Computed values

Crystal & Method & Electron–phonon mass-enhancement parameter λ & Share of the total EPC constant due to the three lowest-frequency phonon branches [%] & Superconducting transition temperature [K] & Superconducting Tc from anisotropic theory [K] & Sommerfeld constant γ including the electron-phonon factor (1 + λ) [mJ/(K² mol of formula units)] & D(E$_{F}$) including both spins [per eV per atom] & experiment \\
\hline
2H-silver & DFT-r2SCAN & 0.15 & 49 & 0.00 & 0.00 & 0.72 & 0.26 & Ag (Fm-3m): electron–phonon coupling constant = 0.11 (tunnelling), Sommerfeld coefficient = 0.644 mJ/(mol K²) (low-temperature heat capacity) \\